Crystal, Symmetry, Method, Remark, Result, expt.
TiO2, C2, r2SCAN meta-GGA, -, mass per unit volume 3.12 g/cm3; decomposition energy ΔE_d (compound minus competing phases) 147 meV/atom; E_coh per atom 6.63 eV/atom, "TiO2 (phase not stated): cohesive energy 436 kcal/mol (298 K); TiO2 (rutile, P42/mnm): density 4.25 g/cm³ (from X-ray cell)"
Er5Si3, P6_3/mcm, r2SCAN meta-GGA, -, mass per unit volume 8.12 g/cm3; decomposition energy ΔE_d (compound minus competing phases) -57 meV/atom; density of states at the Fermi energy 0.47 per eV per atom, density 8.267 g/cm³ (X-ray)
non-crystalline Bi-W-Te-O (cation ratio Bi:W:Te = 46:40:14), -, r²SCAN+rVV10, a learned potential made the glass, dens. 7.01 g/cm3, -
Co3Bi, I4/mmm, r2SCAN meta-GGA, -, "mass per unit volume 11.24 g/cm3; mean nearest-neighbour (NN) spacing 2.708 Å; lattice parameter a 3.889 Å; lattice parameter c 7.539 Å; ⟨d_NN⟩ (Co site, 12-fold coordination) 2.722 Å", -
Cu3Sc7Ge4W12S42, P1, r2SCAN meta-GGA, -, mass per unit volume 5.25 g/cm3; decomposition energy ΔE_d (compound minus competing phases) 51 meV/atom; E_coh per atom 5.12 eV/atom, -
moncheite (PtTe2), -, optB88-vdW, -, mass per unit volume 9.63 g/cm3; decomposition energy ΔE_d (compound minus competing phases) -70 meV/atom; density of states at the Fermi energy 0.46 per eV per atom, density 10.16 g/cm³ (moncheite)
Tl3AlF6, R-3, r2SCAN meta-GGA, -, mass per unit volume 7.28 g/cm3; decomposition energy ΔE_d (compound minus competing phases) -17 meV/atom; E_coh per atom 4.24 eV/atom, -
BaMg2Te3, C2/m, r2SCAN meta-GGA, -, mass per unit volume 4.89 g/cm3; decomposition energy ΔE_d (compound minus competing phases) 93 meV/atom; E_coh per atom 3.37 eV/atom, -
ArSe2, P2, r²SCAN+rVV10, -, mass per unit volume 3.17 g/cm3; decomposition energy ΔE_d (compound minus competing phases) 59 meV/atom; E_coh per atom 1.78 eV/atom, -
Ta2SiO7, Cccm, r²SCAN+rVV10, -, mass per unit volume 5.83 g/cm3; decomposition energy ΔE_d (compound minus competing phases) 95 meV/atom; E_coh per atom 7.16 eV/atom, -
CaZrO3, R-3c, HSE06 hybrid DFT, -, "mass per unit volume 4.535 g/cm3; lattice parameter a 5.699 Å; lattice parameter c 14.01 Å; ⟨d_NN⟩ (Ca site, 12-fold coordination) 2.878 Å", "CaZrO3 (perovskite type, Pnma): density 4.621 g/cm³ (X-ray cell volume)"
Mn3Au4O8, P4_12_12, r²SCAN+U, -, mass per unit volume 9.45 g/cm3; decomposition energy ΔE_d (compound minus competing phases) 128 meV/atom, -
ScHf2O6, P-62m, r2SCAN meta-GGA, -, mass per unit volume 9.46 g/cm3; decomposition energy ΔE_d (compound minus competing phases) 285 meV/atom; E_coh per atom 7.10 eV/atom; density of states at the Fermi energy 0.26 per eV per atom, -
Bi2NiO6, P312, r²SCAN+U, -, mass per unit volume 8.17 g/cm3; decomposition energy ΔE_d (compound minus competing phases) 92 meV/atom, -
ZrSbSe, Pnma, r2SCAN meta-GGA, -, mass per unit volume 7.19 g/cm3; decomposition energy ΔE_d (compound minus competing phases) 184 meV/atom; E_coh per atom 4.51 eV/atom; density of states at the Fermi energy 0.57 per eV per atom, -
RhPd2, P-3m1, DFT (PBEsol), -, mass per unit volume 12.32 g/cm3; decomposition energy ΔE_d (compound minus competing phases) 60 meV/atom; density of states at the Fermi energy 2.04 per eV per atom, -
"non-crystalline silicon-antimony-selenium-sulfur (17 at.% Si, 18 at.% Sb, 33.1 at.% Se and 31.9 at.% S)", -, a learned potential, the network and its density may be an artifact of the potential, ρ_mass 3.461 g/cm3; number density of atoms 33.042 atoms/nm³, -
amorphous Ni50Pd50, -, r2SCAN meta-GGA, a learned potential made the glass; some cells are partly ordered, dens. 10.5 g/cm3, -
LiGdHfO4, C2/m, r2SCAN meta-GGA, -, mass per unit volume 7.49 g/cm3; decomposition energy ΔE_d (compound minus competing phases) 8 meV/atom; E_coh per atom 6.77 eV/atom, -
CrFe2Al, P4/mmm, r2SCAN meta-GGA, -, "mass per unit volume 7.201 g/cm3; mean nearest-neighbour (NN) spacing 2.412 Å; lattice parameter a 2.775 Å; lattice parameter c 5.711 Å; ⟨d_NN⟩ (Cr site, 8-fold coordination) 2.397 Å", -
TiGeO2, P2/m, r²SCAN+U, -, mass per unit volume 4.47 g/cm3; decomposition energy ΔE_d (compound minus competing phases) 52 meV/atom; density of states at the Fermi energy 0.03 per eV per atom, -
Li2Nb2SeS5, Cm, r2SCAN meta-GGA, -, mass per unit volume 4.140 g/cm3; mean nearest-neighbour (NN) spacing 2.476 Å; lattice parameter a 12.91 Å; cell parameter along the b axis 3.423 Å; lattice parameter c 7.969 Å; β angle of the conventional unit cell 90.89 deg, -
NiCoMoS4, I-42d, r²SCAN+rVV10, -, mass per unit volume 5.07 g/cm3; decomposition energy ΔE_d (compound minus competing phases) 61 meV/atom; E_coh per atom 4.69 eV/atom; density of states at the Fermi energy 0.36 per eV per atom, -
PtCuZn4, C2/m, r2SCAN meta-GGA, -, mass per unit volume 10.62 g/cm3; mean nearest-neighbour (NN) spacing 2.656 Å; lattice parameter a 4.610 Å; cell parameter along the b axis 8.045 Å; lattice parameter c 4.614 Å; β angle of the conventional unit cell 108.0 deg, -